[mBEEF] B2 VRu, starting model isostructural with CsCl: theoretical band gap Eg = 0.00 eV [measured: band gap 0 eV (CsCl type, a metal, no gap)]
[SCAN+rVV10] Rb4TeSeS4 in Cm, monoclinic, lattice parameters set to Cs4TeSeS4 values: theoretical band gap Eg = 1.35 eV
[HSE06 hybrid DFT] Mg2Zn3O8H8Br4Cl2 in P-1, triclinic: theoretical band gap Eg = 2.83 eV
[PBEsol0] Cu2CdCl4 in P-42m, tetragonal, lattice parameters set to Cu2ZnCl4 values: theoretical band gap Eg = 3.23 eV
[HSE06 hybrid DFT] NaLiTl2I4 in P2/m, monoclinic: theoretical band gap Eg = 2.79 eV
[DFT (PBEsol)] Ta2Si3C5 in P3m1, -0.75% uniaxial strain along [0001]: theoretical band gap Eg = 0.00 eV
[r2SCAN meta-GGA] Y2Au3In5 in Cmc21: theoretical band gap Eg = 0.00 eV
[HSE06 hybrid DFT] Pd3Se2 in R32, rhombohedral: theoretical band gap Eg = 0.00 eV
[PBE0-1/3+SOC] KNaTe in P-62m: theoretical band gap Eg = 3.47 eV
[RS-DDH] NbPO5 in P4/nmm: theoretical band gap Eg = 5.75 eV
[HSEsol] Al9Tl3N2 in P-3m1: theoretical band gap Eg = 0.00 eV
[DFT-LDA] Ga2S2Te in Cc, monoclinic, uniaxial strain ∥ [100]: -3%: theoretical band gap Eg = 1.52 eV